DFT (PBEsol) predicts that Ta3ZnB8 in P6/mmm, #191 has a lowest optical phonon frequency at Γ (imaginary shown as negative) of -79.76 cm⁻¹.

DFT (r2SCAN) predicts that barium indium tantalate (Ba2InTaO6) in Fm-3m, #225 has a lowest optical phonon frequency at Γ (imaginary shown as negative) of 68.56 cm⁻¹, a relative permittivity εr (electronic contribution, averaged over directions) of 4.343, a n_avg (long-wavelength limit, mean over directions) of 2.084 and an optical anisotropy Δn (ne − no) of 0.000.

PET-OMat-S (machine-learned potential) gives NbHfCSb in P63mc, #186 a lowest optical phonon frequency at Γ (imaginary shown as negative) of 65.55 cm⁻¹.

DFT (r2SCAN) predicts that Hg2Cd4S3TeSe2 in Cm, #8 ((001) biaxial strain, ε = -1.2%) has a lowest optical phonon frequency at Γ (imaginary shown as negative) of 20.33 cm⁻¹.

DFT (PBEsol) gives Al2PAs in Pmn21 (-1.2% uniaxial strain along [010]) a lowest optical phonon frequency at Γ (imaginary shown as negative) of 63.97 cm⁻¹, a relative permittivity εr (electronic contribution, averaged over directions) of 8.985 and a n_avg (long-wavelength limit, mean over directions) of 2.998.

DFT (r2SCAN) predicts that zinc telluride (ZnTe) in P6422, #181 (under uniaxial strain of +1.5% in the [0001] direction) has a lowest optical phonon frequency at Γ (imaginary shown as negative) of 51.76 cm⁻¹.

SevenNet-0 (machine-learned potential) predicts that TaLiSe2 in P63/mmc, #194 (at the lattice parameters of LiTaS2) has a lowest optical phonon frequency at Γ (imaginary shown as negative) of 44.93 cm⁻¹.

hybrid DFT (HSE06) gives GaLuRb2Br6 in R-3, #148 a lowest optical phonon frequency at Γ (imaginary shown as negative) of 15.55 cm⁻¹.

DFT (r2SCAN) gives SnInCu10 in C2/m, #12 a lowest optical phonon frequency at Γ (imaginary shown as negative) of 45.14 cm⁻¹.

DFT (r2SCAN) gives SnIn5Sb3Te in P1, #1 (under uniaxial strain of -3.6% in the [010] direction) a lowest optical phonon frequency at Γ (imaginary shown as negative) of 46.00 cm⁻¹.

DFT (PBEsol) gives B4NAs2Bi in I-4 a lowest optical phonon frequency at Γ (imaginary shown as negative) of 154.4 cm⁻¹.

DFT (r2SCAN) gives N2H8AtCl in F-43m (at 1.5 GPa) a lowest optical phonon frequency at Γ (imaginary shown as negative) of 86.30 cm⁻¹, a relative permittivity εr (electronic contribution, averaged over directions) of 3.239, a n_avg (long-wavelength limit, mean over directions) of 1.800 and an optical anisotropy Δn (ne − no) of 0.000.